First-principles data

crystal & symmetry & method & absorption cross section per particle volume (C$_{abs}$/V) for a small sphere immersed in water, 400 to 700 nm [μm²/μm³] & absorption cross section per particle volume (C$_{abs}$/V) for a small sphere immersed in water, 700 to 1350 nm [μm²/μm³] \\
\hline
Sc$_{3}$ZrBi$_{4}$ & Cmmm & r²SCAN+rVV10 & 11 & 5.0 \\
YScPt2 & P21/m & r2SCAN & 23 & 5.7 \\
Ba$_{2}$CuAu$_{6}$In & C2/m & r2SCAN & 27 & 6.0 \\
Ni3PtTe8 & C2/m & r²SCAN+rVV10 & 19 & 4.1 \\
Ru2Ir3 & P21/m & r2SCAN & 6.4 & 3.1 \\
Nb$_{2}$Pd$_{9}$Ga & P4/mmm & r2SCAN & 8.8 & 2.5 \\
La$_{2}$Mg$_{3}$Cu$_{9}$ & C222 & r2SCAN & 19 & 4.3 \\
SrPtZn$_{2}$Al & Imm2 & r2SCAN & 24 & 3.6 \\
TaWIr$_{2}$ & Pmma & r2SCAN & 8.5 & 5.8 \\
ScNi$_{2}$RuB & P4/mmm & r2SCAN & 12 & 3.7 \\
BaPt$_{4}$Ge & C2/m & r2SCAN & 16 & 4.6 \\
Ti$_{5}$SiSb$_{3}$ & P6$_{3}$/mcm & r2SCAN & 15 & 5.4 \\